DFT results

formula; space group; functional; ⟨ε_∞⟩; directionally averaged long-wavelength refractive index
Au2BaO2; I4_1/amd, no. 141; r2SCAN; 5.897; 2.428